First-principles data

According to r2SCAN+rVV10, CaHfBi in P4/nmm, No. 129 has a magnitude of CQ(Hf) of 1051 MHz, a max. NQR freq. (Hf) of 225 MHz, a Bi-site Vzz of 7.86 ×10²¹ V/m², a η of the EFG at Bi of 0.00, a magnitude of CQ(Bi) of 80.2 MHz and a max. NQR freq. (Bi) of 13.4 MHz.

According to r2SCAN+rVV10, Bi₂S₂BrCl in Pmm2, No. 25 has a magnitude of CQ(Cl) of 17.0 MHz and a max. NQR freq. (Cl) of 8.58 MHz.

At the DFT (r2SCAN) level, Ni9Ga2Sb in P4/mmm shows a magnitude of CQ(Sb) of 63.6 MHz and a max. NQR freq. (Sb) of 19.1 MHz.

At the DFT (r2SCAN) level, ZnTiAs₂O₆ in Pm, No. 6 shows a magnitude of CQ(Ti) of 33.7 MHz and a max. NQR freq. (Ti) of 6.99 MHz.

According to DFT (r2SCAN), Na₂Sc₂Sb₂O in I4/mmm, No. 139 has a magnitude of CQ(Sc) of 14.8 MHz, a max. NQR freq. (Sc) of 3.01 MHz, a Sb-site Vzz of -0.87 ×10²¹ V/m², a η of the EFG at Sb of 0.00, a magnitude of CQ(Sb) of 11.4 MHz and a max. NQR freq. (Sb) of 3.41 MHz.

At the DFT (r2SCAN) level, LiSrSnN in I4mm shows a magnitude of CQ(N) of 2.38 MHz and a max. NQR freq. (N) of 1.79 MHz.

At the DFT (r2SCAN) level, CaMgPtGa in Cmc2₁, No. 36 shows a magnitude of CQ(Mg) of 7.54 MHz, a max. NQR freq. (Mg) of 2.24 MHz, a Ga-site Vzz of 3.86 ×10²¹ V/m², a η of the EFG at Ga of 0.65, a magnitude of CQ(Ga) of 15.9 MHz and a max. NQR freq. (Ga) of 8.52 MHz.

According to DFT (r2SCAN), Co₃InSn₂ in P6/mmm, No. 191 has a magnitude of CQ(In) of 700 MHz, a max. NQR freq. (In) of 117 MHz, a Sn-site Vzz of -20.6 ×10²¹ V/m² and a η of the EFG at Sn of 0.17.

According to DFT (r2SCAN), Ba3InTc2O9 in P63/mmc has a magnitude of CQ(Tc) of 7.23 MHz and a max. NQR freq. (Tc) of 1.20 MHz.

At the DFT (r2SCAN) level, Rb2Co2PdS4 in C2/m shows a magnitude of CQ(S) of 8.89 MHz and a max. NQR freq. (S) of 4.61 MHz.

At the r2SCAN+rVV10 level, KC₆O₃NH₂Cl₂ in P1̄, No. 2 shows a magnitude of CQ(N) of 1.03 MHz and a max. NQR freq. (N) of 1.02 MHz.

At the DFT (r2SCAN) level, LaBiO₃ in Pnma, No. 62 shows a magnitude of CQ(Bi) of 297 MHz and a max. NQR freq. (Bi) of 46.9 MHz.

According to DFT (r2SCAN), Li2LaCeO2Se2 in P4mm has a magnitude of CQ(La) of 47.0 MHz, a max. NQR freq. (La) of 10.1 MHz, an O-site Vzz of -0.59 ×10²¹ V/m², a η of the EFG at O of 0.51, a magnitude of CQ(O) of 0.362 MHz and a max. NQR freq. (O) of 0.104 MHz.